Crystal  Space group  System  Theory  Remark  Result
Sc2Ni4Zn5  Fmmm  -  DFT-r2SCAN  -  E above hull 105 meV atom⁻¹; energy of cohesion 3.38 eV per atom; N(E_F) 0.59 per eV per atom; bare linear specific-heat coefficient γ_b 15.4 mJ/(mol K²); volumetric mass density 6.71 g/cm3
O3-NaTiS2  R-3m  -  PBEsol+DMFT  -  electronic heat capacity coefficient 11.076 mJ/(mol K²)
VMn2As (110)  Fm-3m  12.0 Å slab  PBEsol+DMFT  -  electronic heat capacity coefficient 16.836 mJ/(mol K²)
LiPd2AgH2  Cmmm  -  DFT-r2SCAN  -  E above hull 42 meV atom⁻¹; energy of cohesion 3.13 eV per atom; N(E_F) 0.15 per eV per atom; bare linear specific-heat coefficient γ_b 2.10 mJ/(mol K²); volumetric mass density 8.29 g/cm3
ZnNiTe  R3m  -  r2SCAN+rVV10  -  E above hull 73 meV atom⁻¹; energy of cohesion 3.31 eV per atom; N(E_F) 0.56 per eV per atom; bare linear specific-heat coefficient γ_b 3.93 mJ/(mol K²); volumetric mass density 7.18 g/cm3; ΔH_f (incl. SOC) -0.278 eV per atom
Nb6Cr7  R-3m  -  DFT-r2SCAN  -  E above hull 160 meV atom⁻¹; energy of cohesion 4.69 eV per atom; N(E_F) 0.93 per eV per atom; bare linear specific-heat coefficient γ_b 28.5 mJ/(mol K²); volumetric mass density 7.96 g/cm3
Au6In2Sn  C2/m  -  DFT-r2SCAN  -  E above hull 39 meV atom⁻¹; energy of cohesion 3.30 eV per atom; N(E_F) 0.29 per eV per atom; bare linear specific-heat coefficient γ_b 6.12 mJ/(mol K²); volumetric mass density 14.09 g/cm3; ΔH_f (incl. SOC) -0.113 eV per atom
SrRhZn3  P4/nmm  -  DFT-r2SCAN  -  E above hull 4 meV atom⁻¹; energy of cohesion 2.71 eV per atom; N(E_F) 0.44 per eV per atom; bare linear specific-heat coefficient γ_b 5.20 mJ/(mol K²); volumetric mass density 6.24 g/cm3
Zr3CuGa3  C2/m  -  DFT-r2SCAN  -  E above hull 13 meV atom⁻¹; energy of cohesion 4.83 eV per atom; N(E_F) 0.53 per eV per atom; bare linear specific-heat coefficient γ_b 8.75 mJ/(mol K²); volumetric mass density 7.19 g/cm3
CaRhIrGa2  P4/nmm  -  DFT-r2SCAN  -  E above hull 0.0 meV atom⁻¹; energy of cohesion 4.79 eV per atom; N(E_F) 0.35 per eV per atom; bare linear specific-heat coefficient γ_b 4.10 mJ/(mol K²); volumetric mass density 8.70 g/cm3; ΔH_f (incl. SOC) -0.708 eV per atom
WMn2Ga (110)  P4/mmm  4.2 Å slab  PBEsol+DMFT  -  electronic heat capacity coefficient 60.80 mJ/(mol K²)
HgCoS2  R-3m  -  PBEsol+DMFT  -  electronic heat capacity coefficient 7.000 mJ/(mol K²)
Ti3Ni4As4  Pm  -  DFT-r2SCAN  -  E above hull 0.0 meV atom⁻¹; energy of cohesion 4.77 eV per atom; N(E_F) 0.21 per eV per atom; bare linear specific-heat coefficient γ_b 5.4 mJ/(mol K²); volumetric mass density 7.07 g/cm3
amorphous SiBZnOx (Si:B:Zn = 51:25:24)  -  -  r2SCAN+rVV10  a learned potential made the glass; the cells have voids  vibrational entropy at 300 K 1.95 k_B per atom; zero-point vibrational energy 102 meV atom⁻¹
YAg3Ti4O12  Im-3  -  DFT-r2SCAN  -  heat capacity C_v at 50 K 78 J/(mol K); heat capacity C_v at 100 K 188 J/(mol K); heat capacity C_v at 200 K 336 J/(mol K); heat capacity C_v at 298 K 406 J/(mol K); heat capacity C_v at 600 K 472 J/(mol K); heat capacity C_v at 1000 K 488 J/(mol K)
TiTaO4  C2/m  -  PBEsol+DMFT  -  electronic heat capacity coefficient 18.150 mJ/(mol K²)
Mg3Ag4Ga  I4/mmm  -  DFT-r2SCAN  -  E above hull 5 meV atom⁻¹; energy of cohesion 2.60 eV per atom; N(E_F) 0.20 per eV per atom; bare linear specific-heat coefficient γ_b 3.84 mJ/(mol K²); volumetric mass density 6.81 g/cm3
NbVSe4  P2/m  -  r2SCAN+rVV10  -  E above hull 34 meV atom⁻¹; energy of cohesion 4.66 eV per atom; N(E_F) 0.25 per eV per atom; bare linear specific-heat coefficient γ_b 3.60 mJ/(mol K²); volumetric mass density 5.77 g/cm3
OsOCl2  Immm  -  r2SCAN+rVV10  -  vib. entropy (50 K) 9.6 J/(mol K); vib. entropy (100 K) 28.8 J/(mol K); vib. entropy (200 K) 68.0 J/(mol K); vib. entropy (298 K) 98.8 J/(mol K); vib. entropy (600 K) 161.2 J/(mol K); vib. entropy (1000 K) 210.4 J/(mol K)
Ba2Pd2Cu  Immm  -  DFT-r2SCAN  -  E above hull 51 meV atom⁻¹; energy of cohesion 3.65 eV per atom; N(E_F) 0.38 per eV per atom; bare linear specific-heat coefficient γ_b 4.50 mJ/(mol K²); volumetric mass density 7.17 g/cm3
TiTaV2O6  P1  -  r2SCAN+U  -  heat capacity C_v at 50 K 19 J/(mol K); heat capacity C_v at 100 K 66 J/(mol K); heat capacity C_v at 200 K 148 J/(mol K); heat capacity C_v at 298 K 191 J/(mol K); heat capacity C_v at 600 K 232 J/(mol K); heat capacity C_v at 1000 K 243 J/(mol K)
amorphous Sn44Zn30Si14In12 oxide  -  -  r2SCAN+rVV10  a learned potential made the glass  vibrational entropy at 300 K 2.41 k_B per atom; zero-point vibrational energy 70.9 meV atom⁻¹
Ti3W2N6  R-3m  -  r2SCAN+rVV10, harmonic  -  band-edge frequency ratio f_upper/f_lower of the first phononic bandgap calculated with r2SCAN (1 if no gap exists) 1.21; zero-point energy E_ZP from r2SCAN phonons 72.5 meV atom⁻¹; DFT (r2SCAN) vibrational entropy at T = 298 K 186 J/(mol K)
GdCoC  P42/mmc  -  DFT-r2SCAN  -  E above hull 0.0 meV atom⁻¹; energy of cohesion 5.74 eV per atom; N(E_F) 0.49 per eV per atom; bare linear specific-heat coefficient γ_b 3.48 mJ/(mol K²); volumetric mass density 8.06 g/cm3
Cd4Te3S  Pmn21  -  r2SCAN+rVV10  -  vib. entropy (50 K) 77.6 J/(mol K); vib. entropy (100 K) 164.8 J/(mol K); vib. entropy (200 K) 284.0 J/(mol K); vib. entropy (298 K) 359.2 J/(mol K); vib. entropy (600 K) 496.0 J/(mol K); vib. entropy (1000 K) 597.6 J/(mol K)
SrCoGe3  I4mm  -  a learned potential, quasi-harmonic to first order, at constant pressure, without any electrons' part, on a structure that the potential relaxed and DFT didn't  -  C_p at 300 K (MLIP) 121.0 J/(mol K)
RaSrN4  C2  -  DFT-r2SCAN  -  E above hull 33 meV atom⁻¹; energy of cohesion 4.30 eV per atom; N(E_F) 0.25 per eV per atom; bare linear specific-heat coefficient γ_b 3.48 mJ/(mol K²); volumetric mass density 5.73 g/cm3; ΔH_f (incl. SOC) -0.562 eV per atom
RuCuAl2  P4/mmm  -  DFT-r2SCAN  -  E above hull 21 meV atom⁻¹; energy of cohesion 4.91 eV per atom; N(E_F) 0.30 per eV per atom; bare linear specific-heat coefficient γ_b 2.84 mJ/(mol K²); volumetric mass density 6.92 g/cm3
Ca3Au4Sn  R-3m  -  DFT-r2SCAN  -  E above hull 85 meV atom⁻¹; energy of cohesion 3.62 eV per atom; N(E_F) 0.43 per eV per atom; bare linear specific-heat coefficient γ_b 8.16 mJ/(mol K²); volumetric mass density 9.44 g/cm3; ΔH_f (incl. SOC) -0.715 eV per atom
Y5SiS5  C2/m  -  DFT-r2SCAN  -  E above hull 0.0 meV atom⁻¹; energy of cohesion 5.77 eV per atom; N(E_F) 0.19 per eV per atom; bare linear specific-heat coefficient γ_b 4.8 mJ/(mol K²); volumetric mass density 3.99 g/cm3
Mo2Pt9Zn  P4/mmm  -  DFT-r2SCAN  -  E above hull 58 meV atom⁻¹; energy of cohesion 5.61 eV per atom; N(E_F) 0.73 per eV per atom; bare linear specific-heat coefficient γ_b 20.6 mJ/(mol K²); volumetric mass density 18.37 g/cm3; ΔH_f (incl. SOC) -0.273 eV per atom
Rh3Sn  Fmmm  -  PBEsol+DMFT  -  electronic heat capacity coefficient 19.172 mJ/(mol K²)